We ran r²SCAN on ScZrCo2 in P4/mmm and found that its unit cell volume (Z = 1) is 64.36 Å³. When Mg₄S₂SeTe in No. 38 is calculated with r2SCAN+SOC, the volume of the conventional unit cell is 417.4 Å³, the number of atoms in the cell is 16 and the volume per atom is 26.09 Å³. When LaIn₂Al₂ in No. 139 is calculated with DFT-LDA, the volume of the conventional unit cell (Z = 2) is 231.0 Å³ and the volume per atom is 23.10 Å³. When Cs2SnHg2Te4 in C2/m is calculated with HSE, the volume of the conventional unit cell is 699.3 Å³ and the number of atoms in the cell is 18. We ran HSE on ScSbO4 in Cmmm and found that its unit-cell volume (12 atoms) is 141.6 Å³. When YNiSi in No. 109 is calculated with r²SCAN, the volume of the unit cell (12 atoms) is 216.2 Å³ and the volume per atom is 18.02 Å³. When Pd3Te2 in R32 is calculated with HISS, the unit cell volume (hexagonal axes) is 319.1 Å³ and the number of atoms in the cell is 15. We ran GGA-PBEsol on ScPb₂TaO₆ in No. 38 and found that its unit cell volume is 272.0 Å³ and its number of formula units Z is 2. We ran r²SCAN on LaHO2 in P21/m and found that its cell volume V (8 atoms) is 107.0 Å³. When Fe₄NiPd₃B₈ in No. 8 is calculated with r²SCAN, the unit cell volume is 277.0 Å³, the number of formula units Z is 2 and the volume per atom is 8.657 Å³. When TiVMn3Fe4Si3 in P3m1 is calculated with r²SCAN, the unit cell volume (12 atoms) is 132.0 Å³. When Rb3NaFe12O20 in F23 is calculated with r2SCAN+U, the unit-cell volume is 2288 Å³ and the number of formula units Z is 4. We ran SevenNet-l3i5 (machine-learned potential) on TaCoNi2 in I4/mmm and found that its cell volume V (8 atoms) is 99.20 Å³. We ran SevenNet-0+D3(BJ) (machine-learned potential) on bismuth selenobromide (BiSeBr) in No. 11 (remark: doubtful: it relaxed to a cell whose proportions differ from the given one's by over 8%) and found that its unit-cell volume is 184.2 Å³ and its number of atoms in the cell is 6. We ran DFT-LDA on SnCdO₂ in No. 99 and found that its volume of the unit cell (Z = 1) is 64.92 Å³. We ran vdW-DF3-opt2 on CsAg₂F₃ in No. 71 and found that its volume of the conventional unit cell is 227.5 Å³ and its number of atoms in the cell is 12.